DFT results

| compound | symmetry | case | method | remark | result |
|---|---|---|---|---|---|
| Li2RhAl | F-43m | - | DFT-LDA | - | lowest optical phonon at the zone centre (negative if imaginary) 238.0 cm⁻¹ |
| ordered In0.25Sc0.25Al0.5N | R-3m | - | PET-MAD-S 1.6 (machine-learned potential) | - | lowest optical phonon at the zone centre (negative if imaginary) 124.6 cm⁻¹ |
| rock-salt NaCl | Fm-3m | -0.75% biaxial strain in the (001) plane | r2SCAN meta-GGA | - | lowest optical phonon at the zone centre (negative if imaginary) 175.5 cm⁻¹ |
| cubic perovskite potassium tantalum oxide | - | +1% biaxial strain in the (001) plane | DFT (PBEsol) | - | lowest optical phonon at the zone centre (negative if imaginary) -100.7 cm⁻¹ |
| LaCuSb2 | P4/nmm | - | DFT (PBEsol) | - | lowest optical phonon at the zone centre (negative if imaginary) 39.83 cm⁻¹ |
| B2 TiRu | - | +2% biaxial strain in the (110) plane | DFT (PBEsol) | - | lowest optical phonon at the zone centre (negative if imaginary) 208.0 cm⁻¹; electron-phonon coupling constant λ 0.143; electrons' mean free path at 300 K 32.14 nm |
| TiTaCo6 | P-6m2 | - | DFT (PBEsol) | - | lowest optical phonon at the zone centre (negative if imaginary) 124.1 cm⁻¹; resistivity from phonons at 300 K (in the basal plane) 19.55 μΩ cm; resistivity from phonons at 300 K (along c) 17.69 μΩ cm; electron-phonon coupling constant λ 0.294; electrons' mean free path at 300 K 5.350 nm |
| InAlO3 | R3m | - | DFT (PBEsol) | - | lowest optical phonon at the zone centre (negative if imaginary) 179.3 cm⁻¹ |
| double hexagonal close-packed magnesium metal | - | - | CHGNet 0.3.0 (machine-learned potential) | - | lowest optical phonon at the zone centre (negative if imaginary) 59.56 cm⁻¹ |
| Na3Bi (sodium bismuthide) | Fm-3m | - | DFT (PBEsol) | - | lowest optical phonon at the zone centre (negative if imaginary) 77.58 cm⁻¹ |
| InNa3Se2 | Pmmm | - | r2SCAN meta-GGA | - | lowest optical phonon at the zone centre (negative if imaginary) -140.5 cm⁻¹ |
| half-Heusler hafnium nickel tin | F-43m | - | r2SCAN meta-GGA | - | lowest optical phonon at the zone centre (negative if imaginary) 172.3 cm⁻¹ |
| PdSe (palladium(II) selenide) | P63/mmc | - | SevenNet-l3i5 (machine-learned potential) | - | lowest optical phonon at the zone centre (negative if imaginary) -25.60 cm⁻¹ |
| TaWTi2 | F-43m | - | r2SCAN meta-GGA | doubtful | lowest optical phonon at the zone centre (negative if imaginary) 139.8 cm⁻¹ |
| Al2AsSb | P-4m2 | - | r2SCAN meta-GGA | - | lowest optical phonon at the zone centre (negative if imaginary) 85.28 cm⁻¹ |
| MgBe2N2 | P-3m1 | +0.5% uniaxial strain along [0001] | DFT (PBEsol) | - | lowest optical phonon at the zone centre (negative if imaginary) 318.9 cm⁻¹; mean lattice thermal conductivity at 300 K 39.72 W/(m K); lattice thermal conductivity across the c axis at 300 K 46.06 W/(m K); lattice thermal conductivity along the c axis at 300 K 27.05 W/(m K); mean lattice thermal conductivity at 300 K with a single isotope of each element 41.63 W/(m K) |